When FeAsS (P21212) is calculated with r²SCAN, the conventional cell volume (Z = 4) is 172.1 Å³ and the volume per atom is 14.34 Å³.

When β-FeSi2 is calculated with r²SCAN0, the cell volume V is 590.9 Å³ and the number of atoms in the cell is 48.

We ran GGA-PBE on SnC (P63mc) and found that its volume of the unit cell is 131.4 Å³ and its number of formula units Z is 4.

When B3N2P (Imm2) is calculated with DFT-LDA, the unit-cell volume is 89.96 Å³, the number of formula units Z is 2 and the volume per atom is 7.496 Å³.

We ran r²SCAN on BaSrIn4O8 (Pm) and found that its unit cell volume is 213.7 Å³, its number of formula units Z is 1 and its volume per atom is 15.26 Å³.

We ran PBEsol+D3(BJ) on cinnabar-type HgSe and found that its volume of the conventional unit cell is 142.9 Å³, its number of formula units Z is 3 and its volume per atom is 23.81 Å³.

We ran r²SCAN on Ga5N3Se3 (Pmm2) and found that its unit-cell volume is 179.3 Å³ and its number of formula units Z is 1.

We ran r²SCAN on RbMnH3 (Pm-3m) and found that its cell volume (Z = 1) is 66.57 Å³.